According to DFT (r2SCAN), Ga₃AlSb₃N (space group Pmm2) has a unit cell volume (8 atoms) of 184.2 Å³.

According to hybrid DFT (HSE06), Mg₂Zn₂S₃Se (space group P3m1) has a volume of the conventional unit cell of 177.4 Å³, a number of formula units Z of 1 and a volume per atom of 22.17 Å³.

According to rVV10, CoAg₂NiAl₄ (space group Pmmm) has a unit cell volume (Z = 1) of 114.8 Å³.

According to DFT (PBEsol), HfGe (space group P6₃/mmc) (remark: doubtful: two programs disagree under PBEsol) has a volume of the conventional unit cell of 81.38 Å³ and a number of formula units Z of 2.

At the EAM (force field) level, L12-ordered Au₃Cu shows a cell volume (Z = 1) of 61.21 Å³.

At the DFT (r2SCAN) level, Sr₂NbTiO₆ (space group P4/mmm) shows a cell volume V (Z = 1) of 126.1 Å³ and a volume per atom of 12.61 Å³.

At the TM level, MgHf3C (space group Pm-3m) shows a cell volume of 90.83 Å³, a number of atoms in the cell of 5 and a volume per atom of 18.17 Å³.

According to DFT (r2SCAN), BaPb₂Ti₂O₇ (space group R32) has a conventional cell volume (hexagonal axes) of 689.8 Å³ and a number of atoms in the cell of 36.

At the DFT (PBEsol) level, TiBiAl₂O₆ (space group R3) shows a volume of the unit cell (hexagonal axes, 30 atoms) of 309.1 Å³ and a volume per atom of 10.30 Å³.

According to DFT (r2SCAN), MnCo₂Al₄ (space group R-3m) has a cell volume (hexagonal axes) of 277.2 Å³ and a number of atoms in the cell of 21.

According to r2SCAN+D3(BJ)-ATM, fluorite-type SnO₂ has a cell volume of 129.4 Å³ and a number of formula units Z of 4.

At the SevenNet-l3i5 (machine-learned potential) level, Ca₆SSe₃Te₂ (space group C2/m) shows a volume of the conventional unit cell of 672.5 Å³ and a number of formula units Z of 2.